Within r2SCAN+rVV10 with HSE06 band edges, P63mc AlN(10-10) on Fm-3m NaF(100) is found to have an E_v(AlN) - E_v(NaF) of 4.72 eV and an E_c(AlN) - E_c(NaF) of 1.53 eV.

Within DFT-r2SCAN, Gd3NbO7 [P-1, No. 2] (at a temperature of 300 K) is found to have a force from third-order IFCs as % of that from second-order IFCs at classical thermal displacements of 14, a four-phonon share of heat-carrying phonon scattering in per cent of 16 and a percentage of lattice thermal conductivity from wave-like tunnelling of 27.

Within DFT-r2SCAN, AgSnGaF6 [P312] (at 20 GPa) is found to have a wavenumber of the lowest-lying optical phonon at the Brillouin zone centre (negative if imaginary) of -158.0 cm-1, a direction-averaged optical dielectric constant of 3.612 and a direction-averaged n(0) of 1.901.

Ba2ScAlTe5 [Cmc21, No. 36] (at a temperature of 300 K) was studied in r2SCAN+rVV10, where its force from third-order IFCs as % of that from second-order IFCs at classical thermal displacements equals 21, its four-phonon share of heat-carrying phonon scattering in per cent equals 9 and its percentage of lattice thermal conductivity from wave-like tunnelling equals 8.

Within DFT-PBEsol, BeHgZn2Te4 [P-4m2, No. 115] is found to have a wavenumber of the lowest-lying optical phonon at the Brillouin zone centre (negative if imaginary) of 24.37 cm-1.

The point defect O_i in germanium (growth conditions giving the lowest defect formation energy) was studied in r2SCAN with HSE06 band edges (remark: further charges may be stable), where its formation energy (charge 0, Fermi level at VBM) equals 1.24 eV.

TcO2F [Imma, No. 74] was studied in DFT-r2SCAN, where its ε′(633 nm) equals -3.9 and its Im(ε) at 633 nm equals 3.1.

Pr2GeO4(CN2) [P-1, No. 2] was studied in DFT-r2SCAN, where its average net Bader charge per Pr atom equals 2.28 e, its average net Bader charge per Ge atom equals 2.40 e, its average net Bader charge per C atom equals 1.74 e, its average net Bader charge per O atom equals -1.36 e and its average net Bader charge per N atom equals -1.62 e.

strontium orthotitanate (001) covered by ruthenium aluminide (110) was studied in r2SCAN+rVV10 (remark: this method failed a lab check: work of separation), where its work of separation equals 0.985 J m-2.

The (01-1) surface of C18H16CdN14O2 [P-1] (ending in H2N over HN, from the bulk band edges) was studied in DFT-HSE06, where its surface ionisation energy equals 6.73 eV.

Cu3ZnAl2 [P4/mmm, No. 123] was studied in r2SCAN+rVV10, where its ΔE_f equals -0.18 eV atom⁻¹.

indium nitride (10-10) with a NbPd3(001) overlayer was studied in r2SCAN+rVV10 with HSE06 band edges (remark: this method failed a lab check: a barrier's change between two metals on one substrate), where its Schottky barrier to the conduction band equals -0.841 eV and its Schottky barrier to the valence band equals 1.53 eV.

NaGa2I3 [I4/mmm, No. 139] was studied in DFT-HSE06, where its calculated E_g equals 2.19 eV.

CsKCa2Sb2 [P4mm, No. 99] was studied in WC (remark: doubtful), where its hole eff. mass (directional harmonic avg.) equals 0.981 m_e.

NaPuSeS [R3m, No. 160] was studied in DFT-r2SCAN, where its energy above the ground-state hull equals 3 meV atom⁻¹, its cohesive energy equals 4.32 eV atom⁻¹, its crystal density equals 6.18 g/cc and its formation energy E_f calculated with spin–orbit coupling (SOC) equals -1.846 eV atom⁻¹.

Within EAM (force field), NiCu3Ag2 [P-3m1, No. 164] ([0001] axis strained uniaxially by -1%) is found to have a volume of 13.9 A^3/atom.

Within r2SCAN+U shifted to the HSE06 gap, KFeCrF6 [C2/c, No. 15] is found to have a direct-transition absorption onset at α = 1 × 10⁴ cm⁻¹ of 4.31 eV, a calculated absorption onset relative to the band gap of 0.76 eV, a direct-transition absorption onset at α = 10 × 10⁴ cm⁻¹ of 7.86 eV, an α at 589 nm (direct transitions only) of 0.00 per μm and an ideal solar cell efficiency for a 0.5 μm thick absorber with direct absorption only of 0.0 %.

Within r2SCAN+rVV10, Ca3Cu2Sn2P4 [P-3m1, No. 164] is found to have an elastic constant C11 of 142 GPa, an elastic constant C12 of 39.0 GPa, an elastic constant C13 of 21.5 GPa, an elastic constant C33 of 59.0 GPa, an elastic constant C44 of 26.4 GPa and an elastic constant C14 of -2.2 GPa.

Within r2SCAN + spin-orbit coupling, p-type conduction in YCu4In [F-43m, No. 216] (remark: The undoped crystal's own electrons and holes change the coefficient by 10 μV/K or more up to 10²⁰ per cm³ at 300 K, up to 10²¹ at 600 K and up to 10²¹ at 900 K, and the second set's often at heavier doping and lower temperature too. Those values hang on the overlap, and on giving electrons and holes the same relaxation time. r2SCAN can close a real gap. HSE06 gives these bands no gap) is found to have a thermopower S with 1e+18 carriers/cm³ at 900 K of 6 μV K⁻¹, a thermopower S with 1e+19 carriers/cm³ at 900 K of 9 μV K⁻¹, a thermopower S with 1e+20 carriers/cm³ at 900 K of 40 μV K⁻¹ and a thermopower S with 1e+21 carriers/cm³ at 900 K of 135 μV K⁻¹.

lithium dichromate [C2/c, No. 15] was studied in DFT-r2SCAN, where its volume equals 12.9 A^3/atom.

Li on Zn's site in BaZnP2O7 [P-1] (in the growth that favours it most) was studied in r2SCAN with HSE06 band edges (remark: further charges may be stable), where its defect formation energy with E_F halfway between the VBM and CBM equals -0.57 eV.

Within DFT-r2SCAN, RhPd2 [I4/mmm, No. 139] is found to have a μ_0M_s of 0.59 T and a spin polarisation at the Fermi level of -56 %.

Within DFT-HSE06, a (001)-oriented surface of IrPTe [Pbca, No. 61] (12.2 Å thick film) is found to have a calculated E_g of 1.13 eV.

Mg on Na's site in Na14Mg2Te9 [P-3] (site 2c at 0 0 0.25, in the growth that favours it most) was studied in r2SCAN+rVV10 with HSE06 band edges (remark: further charges may be stable), where its defect formation energy with E_F halfway between the VBM and CBM equals -0.27 eV.